DFT results

formula & symmetry & functional & result \\
\hline
CdI2-type tin(IV) selenide & - & r2SCAN+rVV10 & electrons per atom (filled shells, Sn 5s) 1.3; band centre from the valence band top (filled shells, Sn 5s) -7.39 eV; electrons per atom (filled shells, Sn 5p) 2.1; electrons per atom (filled shells, Se 4p) 4.4; band centre from the valence band top (filled shells, Se 4p) -1.97 eV \\
molybdenum boron carbide (Mo$_{2}$BC) & Cmcm, orthorhombic & r²SCAN & electrons per atom (filled shells, Mo 4d) 5.0; band centre from the Fermi level (filled shells, Mo 4d) -4.13 eV; electrons per atom (filled shells, B 2p) 2.4; band centre from the Fermi level (filled shells, B 2p) -5.51 eV; electrons per atom (filled shells, C 2p) 3.2; band centre from the Fermi level (filled shells, C 2p) -5.28 eV \\
Br2 Cl1 Nb1 O1 & C2, monoclinic & r2SCAN+rVV10 & electrons per atom (filled shells, Nb 4d) 2.9; band centre from the valence band top (filled shells, Nb 4d) -3.20 eV; electrons per atom (filled shells, O 2p) 4.7; band centre from the valence band top (filled shells, O 2p) -3.15 eV; electrons per atom (filled shells, Br 4p) 5.2; band centre from the valence band top (filled shells, Br 4p) -1.43 eV \\
Al1 Cu6 Mn1 & P$\bar{6}$m2, hexagonal & r²SCAN & electrons per atom (filled shells, Mn 3d) 5.6; band centre from the Fermi level (filled shells, Mn 3d) -3.46 eV; electrons per atom (filled shells, Cu 3d) 9.8; band centre from the Fermi level (filled shells, Cu 3d) -3.43 eV; electrons per atom (filled shells, Al 3p) 2.9; band centre from the Fermi level (filled shells, Al 3p) -4.04 eV \\